At the r2SCAN+rVV10 level, La$_4$SiTe$_2$Se (P2/m, No. 10) shows a states at the Fermi level per eV per atom of its element (La 5d) of 0.67, a states at the Fermi level per eV per atom of its element (La 4f) of 0.10, a states at the Fermi level per eV per atom of its element (Si 3p) of 0.12, a states at the Fermi level per eV per atom of its element (Te 5s) of 0.002, a states at the Fermi level per eV per atom of its element (Te 5p) of 0.077 and a states at the Fermi level per eV per atom of its element (Se 4p) of 0.042.
According to r2SCAN+rVV10, BaCa2Te3 (P-3m1) has a mean electron effective mass of 0.38 m_e.
According to r2SCAN with HSE06's shift, amorphous Al-doped SiO$_2$ (21 cation % Al) (remark: a learned potential made the glass) has a calculated Tauc gap of 6.865 eV and a refractive index at 633 nm of 1.492.
At the r2SCAN+U level, VCsOF$_3$ (Pbam, No. 55) shows an elastic constant (C11) of 53.6 GPa, an elastic constant (C12) of 21.7 GPa, an elastic constant (C13) of 21.1 GPa, an elastic constant (C22) of 35.5 GPa, an elastic constant (C23) of 14.3 GPa and an elastic constant (C33) of 132 GPa.